formula; symmetry; case; theory; remark; result
half-Heusler RuSbV; -; -; DFT-PBE; -; "density 8.25 g/cm³; energy above competing phases 39 meV/atom; cohesive energy 5.15 eV/atom"
AgLiS(100) slab; Cmcm; slab thickness = 9.0 Å; HSE06@PBE; doubtful: the step to a band edge, which was taken from another method's bands, may not hold here; surface ionization energy 5.79 eV
Rb4NiO3; R3; -; DFT (r2SCAN); -; theoretical band gap 1.00 eV
As₄CaKRh₄; Cmmm; -; DFT (r2SCAN); -; magnetic moment 0.00 μB/atom